Formula	Symmetry	System	Method	Median heat-carrier MFP [nm]	Median group velocity of heat-carrying phonons [km/s]	Median lifetime of the phonons responsible for heat conduction [ps]
BaSrMgSbP	Cmc21, #36	for T = 300 K	r2SCAN+rVV10	32	1.9	17
monoclinic Lu2O3	-	for T = 300 K	DFT-r2SCAN	32	2.7	11
NaZnSiO3(OH)	P212121	at 300 K	DFT-r2SCAN	16	2.8	5.6
La2TeS2	P-3m1, #164	for T = 300 K	r2SCAN+rVV10	35	2.0	16
Nd2MoO4(SeO3)2	P-1, #2	for T = 600 K	DFT-r2SCAN	11	2.4	4.6
Ba4BiSbO	I4mm	at 300 K	r2SCAN+rVV10	17	1.6	11
M'-HoTaO4	-	for T = 300 K	DFT-r2SCAN	27	2.7	9.0
BiSiTe3	R-3, #148	for T = 600 K	r2SCAN+rVV10	25	1.4	14
Ba3YIrO6	R-3c, #167	for T = 600 K	DFT-r2SCAN	13	2.5	5.3
Ba7Ge(BO3)6	R-3	at 600 K	DFT-r2SCAN	8.3	2.0	3.6
Rb2PtF6	P-3m1, #164	for T = 300 K	DFT-r2SCAN	6.8	1.5	4.3
HgCd3Te4	P-4m2, #115	for T = 300 K	r2SCAN+rVV10	15	1.5	9.2
Mg2Ga2Se2S3	P-3m1, #164	for T = 600 K	r2SCAN+rVV10	20	2.5	8.5
Ti2Cu	I4/mmm, #139	for T = 600 K	DFT-r2SCAN	4.8	3.0	1.7
BaHo2PdO5	P4/mbm, #127	for T = 600 K	DFT-r2SCAN	4.4	2.5	1.8
half-Heusler TiRhBi	-	for T = 600 K	DFT-r2SCAN	38	2.1	16
MgAlO(PO4)	P21/c, #14	for T = 600 K	DFT-r2SCAN	31	3.8	6.8
SrY2S4	Pnma, #62	for T = 600 K	DFT-r2SCAN	11	2.6	3.4
CdZnSi2As4	I-4	at 300 K	DFT-r2SCAN	250	2.5	86
Sr2CaF6	Immm, #71	for T = 300 K	DFT-r2SCAN	21	2.9	6.4
alpha-NaFeO2	R-3m	at 600 K	r2SCAN+U	8.0	3.9	1.9
Ba3FeUS6	R-3c	at 600 K	r2SCAN+rVV10	16	2.3	6.4
CaMnP2O7	P-1, #2	for T = 300 K	r2SCAN+U	7.7	2.9	2.5
chalcopyrite ZnGeP2	I-42d, #122	for T = 600 K	DFT-r2SCAN	210	3.3	51